Simulation summary

1. barium zinc pyrophosphate (space group P$\bar{1}$), O$_{i}$: r2SCAN with HSE06 band edges (remark: further charges may be stable) ZPL (e⁻ capture at q = 0) 3.52 eV
2. AcLiSi (space group P6$_3$/mmc): DFT-r2SCAN EFG tensor eigenvalue V$_{zz}$ for Li 0.33 ×10²¹ V/m², asymmetry parameter η of the Li EFG tensor 0.00, magnitude of the Li quadrupole coupling constant 0.321 MHz, highest zero-field quadrupole resonance frequency of the Li nuclei 0.160 MHz, EFG tensor eigenvalue V$_{zz}$ for Ac -6.08 ×10²¹ V/m², asymmetry parameter η of the Ac EFG tensor 0.00